Computed values

GePTe3 [R-3]; MACE-MPA-0+D3(BJ) (machine-learned potential); cell volume V (hexagonal axes) 841.1 Å³; number of atoms in the cell 30
FeNiTi2O6 [R3]; GGA-PBE; cell volume V (hexagonal axes, 30 atoms) 312.0 Å³